Ra2SrSe3 (P-3m1, #164), Ra vacancy defect (Vac_Ra), growth conditions most conducive to defect formation | r²SCAN+rVV10 with HSE06 band edges | E_f(q = +4, E_F = E_VBM) 1.99 eV | E_f(q = +3, E_F = E_VBM) 1.70 eV | E_f(q = +2, E_F = E_VBM) 1.69 eV | E_f(q = +1, E_F = E_VBM) 2.38 eV | E_f(q = 0, E_F = E_VBM) 3.25 eV | E_f(q = -1, E_F = E_VBM) 3.30 eV
In2GaAuO6 (P-1, #2) | r2SCAN | mean atomic volume 11.6 Å3/atom
V10CuAu (C2/m, #12) | r2SCAN | shortest Au–neighbor distance in the first coordination shell 2.653 Å | maximum first-shell Au–neighbour separation r_max 3.032 Å
LiBaAs (P63/mmc, #194) | GW (G0W0 from HSE06) | calculated direct band gap 1.824 eV
ThGa2 (P6/mmm, #191) | r2SCAN | unscreened Drude ħω_p 2.89 eV | lowest unscreened intraband plasma energy over electric-field directions 2.59 eV | lowest-energy plasmon 14.24 eV | negative of the ratio of the real to the imaginary part of the permittivity at 633 nm 0.06 | total solar absorptance of an opaque surface 43 % | visible light transmittance of a 10 nm film 24 %
MgTeF6 (R-3, #148) | r2SCAN | average Mg Bader charge 1.80 e | average Te Bader charge 2.82 e | average F Bader charge -0.77 e
CaCo2SiP (I4mm), (100) surface, 7.6 Å film | r2SCAN | work function 4.19 eV
Pd3Bi2Te2 (C2/m) | r²SCAN+rVV10 | magnetization M 0.00 μ_B/atom